Within GGA-PBEsol, DyRuAsO (space group No. 129) is found to have a unit cell volume (8 atoms) of 127.5 Å³ and a volume per atom of 15.93 Å³.
Ba3Pb4Te7 (barium lead telluride) (space group No. 146) was studied in r2SCAN+rVV10, where its unit cell volume (hexagonal axes, Z = 3) equals 1600 Å³.
Within PET-OMat-S (machine-learned potential), Mg2ZrVS6 (magnesium zirconium vanadium sulfide) (space group No. 146) is found to have a unit cell volume (hexagonal axes, Z = 3) of 598.7 Å³ and a volume per atom of 19.96 Å³.
Within GGA-PBEsol, MgZn7S7Se (space group No. 156) is found to have a unit cell volume of 319.8 Å³ and a number of formula units Z of 1.
Cu2AuGaS4 (space group I-42m) was studied in r²SCAN, where its unit cell volume equals 305.5 Å³ and its number of atoms in the cell equals 16.
Within r²SCAN, Na2CaHfH8 (sodium calcium hafnium hydride) (space group No. 82) is found to have a unit cell volume of 283.2 Å³ and a number of atoms in the cell of 24.
Within SG4, the Ti-Pt-Au-Ag compound TiPtAuAg (space group No. 119) is found to have a unit cell volume (8 atoms) of 125.2 Å³ and a volume per atom of 15.65 Å³.
Within rigid-ion Morse (force field), Mg2TiGeO6 (space group R3) is found to have a unit cell volume (hexagonal axes, 30 atoms) of 303.6 Å³.
ScGeSe3 (space group No. 36) was studied in rev-vdW-DF2, where its unit cell volume equals 479.5 Å³, its number of formula units Z equals 4 and its volume per atom equals 23.97 Å³.
CaCu4P2 (calcium copper phosphide) (space group No. 166) was studied in r2SCAN+rVV10, where its unit cell volume (hexagonal axes) equals 305.1 Å³, its number of formula units Z equals 3 and its volume per atom equals 14.53 Å³.
Within r2SCAN+SOC, InGaAl4P2Sb4 (space group No. 8) is found to have a unit cell volume (24 atoms) of 646.8 Å³ and a volume per atom of 26.95 Å³.
Within HSE06, C11b Zr2Pd is found to have a unit cell volume of 119.9 Å³ and a number of formula units Z of 2.